Simulation summary

[r²SCAN+U] La4Ni2HfTiO12 in P-1: conventional cell volume = 506.0 Å³, number of atoms in the cell = 40
[DFT-HSE06] Mo2GeSi3 in P4/mmm: unit-cell volume = 163.6 Å³, number of atoms in the cell = 12
[PET-OMat-S (machine-learned potential)] YPdAs in P-6m2: unit cell volume = 61.32 Å³, number of atoms in the cell = 3
[MACE-MPA-0 (machine-learned potential)] CaTaNb2O6 in Amm2: unit cell volume (20 atoms) = 254.8 Å³
[r²SCAN+rVV10] Li2PrIBr2 in R3m: unit-cell volume (hexagonal axes, Z = 3) = 442.4 Å³
[HSE06+D3(BJ)] SrH2S2 in P-3m1: volume of the unit cell = 103.7 Å³, number of formula units Z = 1
[DFT-r2SCAN] BaSn2Te3 in C2/m: unit-cell volume (12 atoms) = 435.4 Å³
[DFT-PBEsol] BaTiO2S in P4/mmm: volume of the unit cell (Z = 1) = 79.43 Å³
[SCAN+rVV10] BaAu2InSn in I-4m2: conventional cell volume = 252.8 Å³, number of atoms in the cell = 10, volume per atom = 25.28 Å³
[SOGGA] HgInPSe in R3m: volume of the conventional unit cell (hexagonal axes, 12 atoms) = 319.6 Å³
[OFR2] Sc2CoAl8 in P4/mmm: volume of the conventional unit cell = 178.2 Å³, number of atoms in the cell = 11
[DFT-HSE06] BeAg2SiSe4 in I-4: unit cell volume (Z = 2) = 357.9 Å³
[PBE+D3(BJ)] WMoS2Se2 in Pm: cell volume V = 223.2 Å³, number of atoms in the cell = 12
[DFT-r2SCAN] LiFeAlH6 in R3: unit cell volume (hexagonal axes, Z = 3) = 205.7 Å³
[DFT-HSE06] ilmenite-type cadmium metagermanate: cell volume V (hexagonal axes) = 339.3 Å³, number of atoms in the cell = 30
[DFT-r2SCAN] LuTi2O5Br in Cm: unit cell volume = 244.6 Å³, number of formula units Z = 2, volume per atom = 13.59 Å³